Calculated properties

1. LaLuP2 (R-3m): DFT (r2SCAN) volume per atom 24.4 Å3/atom
2. film of A15 W (110) on Sr3GeO (100): r2SCAN+rVV10 (remark: this method failed a lab check: work of separation) W_sep 2.11 J m-2